Simulation summary

- Ga3ScN4 (Pmn21, No. 31): DFT-r2SCAN density ρ 5.31 g cm⁻³, energy above the lowest-energy combination of other phases 111 meV atom⁻¹, crystal binding energy relative to isolated atoms 4.86 eV atom⁻¹
- TaHfS3Se (P3m1): r2SCAN+rVV10 density ρ 6.866 g cm⁻³, average nearest-neighbor distance 2.525 angstrom, unit cell dimension a 3.530 angstrom, cell parameter along the c axis 11.98 angstrom, mean distance d_avg of the 6 nearest atoms from the Ta site 2.549 angstrom
- NbMgLaSrO6 (I-4, No. 82): DFT-r2SCAN density ρ 5.79 g cm⁻³
- Co10Ba3O17 (R-3m, No. 166): DFT-r2SCAN density ρ 6.35 g cm⁻³, energy above the lowest-energy combination of other phases 14 meV atom⁻¹, crystal binding energy relative to isolated atoms 5.06 eV atom⁻¹, density of states at the Fermi level 0.25 per eV per atom
- PdNi11Nb2Ca2 (I4/mmm, No. 139): DFT-r2SCAN density ρ 8.006 g cm⁻³, average nearest-neighbor distance 2.569 angstrom, unit cell dimension a 5.338 angstrom, cell parameter along the c axis 14.82 angstrom, mean distance d_avg of the 12 nearest atoms from the Nb site 2.597 angstrom
- Ga2Rh3Co (P4/mmm, No. 123): DFT-r2SCAN density ρ 10.6 g cm⁻³
- Hf3MgN4 (I4/mmm, No. 139): r2SCAN+rVV10 density ρ 11.41 g cm⁻³, energy above the lowest-energy combination of other phases 15 meV atom⁻¹, crystal binding energy relative to isolated atoms 7.02 eV atom⁻¹, density of states at the Fermi level 0.19 per eV per atom
- AlScCu2Sr2N2 (Imma, No. 74): DFT-r2SCAN density ρ 4.501 g cm⁻³, average nearest-neighbor distance 2.165 angstrom, unit cell dimension a 5.306 angstrom, b 5.622 angstrom, cell parameter along the c axis 19.90 angstrom, average distance from Al to the nearest atom 1.799 angstrom